{"formula": "rubidium sodium zirconium bromide (RbNaZrBr6)", "sg": "P-31c", "xc": "r2SCAN+rVV10", "hole effective mass in the ab plane [mₑ]": 17, "hole mass parallel to the c-axis [mₑ]": 9.6}
{"formula": "AgInTeS4", "sg": "Imma", "xc": "r2SCAN", "hole effective mass along [010] [mₑ]": 0.84, "a-axis hole mass mh,a [mₑ]": 2.3, "hole mass parallel to the c-axis [mₑ]": 3.6}